DFT results

orthorhombic SrNbO<sub>3</sub> (strontium niobium oxide) [Pnma, no. 62] by G0W0 from r2SCAN -> Fermi-level band narrowing in r2SCAN-based single-shot GW 7 %, G0W0 occupied bandwidth (r2SCAN starting point) 1.06 eV, quasiparticle renormalization factor Z at E<sub>F</sub> from G₀W₀ on top of r²SCAN 0.626